First-principles data

When KSF5 (space group Cc) is calculated with r2SCAN meta-GGA, the m<sub>e</sub>* at 3° from [10−1] is 3.7 m₀, the conduction-band effective mass along b is 7.9 m₀ and the m<sub>e</sub>* at 12° from [101] is 12 m₀.

When TmCuB5O10 (space group Ibam) is calculated with r2SCAN meta-GGA, the conduction-band effective mass along b is 26 m₀ and the effective mass of electrons along the crystallographic c axis is 39 m₀.

We ran r2SCAN meta-GGA on the thulium aluminum carbide TmAl<sub>3</sub>C<sub>3</sub> (space group #194) and found that its electron effective mass in the ab plane is 0.26 m₀ and its effective mass of electrons along the crystallographic c axis is 0.60 m₀.

When the cesium lithium titanium antimonide Cs<sub>2</sub>LiTiSb<sub>2</sub> (space group #72) is calculated with r2SCAN+rVV10, the effective mass of electrons along the crystallographic c axis is 0.47 m₀, the conduction-band effective mass along b is 4.1 m₀ and the m<sub>e</sub>* along a is 5.6 m₀.

We ran r2SCAN+rVV10 on RbAgPuTe3 (space group Cmcm) and found that its effective mass of electrons along the crystallographic c axis is 4.1 m₀ and its m<sub>e</sub>* along a is 4.3 m₀.

We ran r2SCAN meta-GGA on the rubidium sodium molybdenum oxide RbNaMoO<sub>4</sub> (space group #11) and found that its electron effective mass at 17° from the a axis is 3.4 m₀, its conduction-band effective mass along b is 6.9 m₀ and its conduction-band effective mass at 17° from the normal to the (001) plane is 8.5 m₀.

We ran r2SCAN meta-GGA on LaYO3 (space group P21/m) and found that its electron effective mass at 14° from the a axis is 0.63 m₀, its conduction-band effective mass along b is 0.66 m₀ and its conduction-band effective mass at 14° from the normal to the (001) plane is 0.74 m₀.

We ran r2SCAN+rVV10 on FrNa2Bi (space group Pmmn) and found that its m<sub>e</sub>* along a is 0.058 m₀, its effective mass of electrons along the crystallographic c axis is 0.074 m₀ and its conduction-band effective mass along b is 0.10 m₀.

When (H<sub>3</sub>O)CF<sub>3</sub>SO<sub>3</sub> (space group #14) is calculated with r2SCAN+rVV10, the conduction-band effective mass at 4° from the normal to the (001) plane is 0.84 m₀, the conduction-band effective mass along b is 1.0 m₀ and the electron effective mass at 4° from the a axis is 2.7 m₀.

When HfLa<sub>2</sub>N<sub>2</sub>Te<sub>2</sub> (space group #139) is calculated with r2SCAN meta-GGA, the electron effective mass in the ab plane is 0.24 m₀.

When the cesium barium erbium oxide CsBaErO<sub>3</sub> (space group #63) is calculated with r2SCAN meta-GGA, the conduction-band effective mass along b is 0.33 m₀, the effective mass of electrons along the crystallographic c axis is 0.42 m₀ and the m<sub>e</sub>* along a is 0.42 m₀.

We ran r2SCAN+rVV10 on the silver copper cadmium bromide Ag<sub>2</sub>CuCdBr<sub>6</sub> (space group #1) and found that its m<sub>e</sub>* at 4° from [11−1] is 2.3 m₀, its m<sub>e</sub>* at 13° from [1−11] is 16 m₀ and its m<sub>e</sub>* at 25° from [1−1−1] is 45 m₀.

When Rb2Er2PaS6 (space group C2/m) is calculated with r2SCAN+rVV10, the electron effective mass at 17° from the a axis is 1.4 m₀, the conduction-band effective mass along b is 1.5 m₀ and the conduction-band effective mass at 17° from the normal to the (001) plane is 1.6 m₀.

When C12H8O3 (space group P-1) is calculated with r2SCAN+rVV10, the m<sub>e</sub>* at 19° from [1−11] is 0.85 m₀, the m<sub>e</sub>* at 18° from [1−1−1] is 4.0 m₀ and the m<sub>e</sub>* at 3° from [110] is 11 m₀.

We ran r2SCAN meta-GGA on O<sub>12</sub>RbSe<sub>2</sub>Ta<sub>3</sub> (space group #164) and found that its electron effective mass in the ab plane is 0.80 m₀.

When potassium nitrite (space group #8) is calculated with r2SCAN meta-GGA, the electron effective mass at 11° from the a axis is 6.3 m₀, the conduction-band effective mass along b is 8.4 m₀ and the conduction-band effective mass at 11° from the normal to the (001) plane is 46 m₀.

We ran r2SCAN+rVV10 on LaAu<sub>3</sub>(CN)<sub>6</sub>·3H<sub>2</sub>O (space group #193) and found that its electron effective mass in the ab plane is 0.19 m₀ and its effective mass of electrons along the crystallographic c axis is 12 m₀.

When NaW2O5(AsO4) (space group P212121) is calculated with r2SCAN meta-GGA, the m<sub>e</sub>* along a is 0.63 m₀, the effective mass of electrons along the crystallographic c axis is 5.3 m₀ and the conduction-band effective mass along b is 12 m₀.

We ran r2SCAN+rVV10 on RbCu2AuS2 (space group C2/m) and found that its electron effective mass at 12° from the a axis is 0.33 m₀, its conduction-band effective mass along b is 0.39 m₀ and its conduction-band effective mass at 12° from the normal to the (001) plane is 1.0 m₀.

We ran r2SCAN meta-GGA on tellurium trioxide (space group #62) and found that its conduction-band effective mass along b is 0.61 m₀, its m<sub>e</sub>* along a is 0.66 m₀ and its effective mass of electrons along the crystallographic c axis is 0.73 m₀.

We ran r2SCAN meta-GGA on samarium oxyfluoride (space group #62) and found that its m<sub>e</sub>* along a is 1.1 m₀, its effective mass of electrons along the crystallographic c axis is 1.5 m₀ and its conduction-band effective mass along b is 1.7 m₀.

When Ca6Sb2AsP (space group P21/c) is calculated with r2SCAN+rVV10, the conduction-band effective mass along b is 0.75 m₀, the m<sub>e</sub>* along a is 0.83 m₀ and the out-of-plane (⊥ ab) electron effective mass m* is 1.3 m₀.

We ran r2SCAN+U on strontium iron niobate (space group #123) and found that its electron effective mass in the ab plane is 1.1 m₀ and its effective mass of electrons along the crystallographic c axis is 14 m₀.

We ran r2SCAN meta-GGA on calcium bismuth tantalate (space group #36) and found that its effective mass of electrons along the crystallographic c axis is 0.52 m₀ and its conduction-band effective mass along b is 0.69 m₀.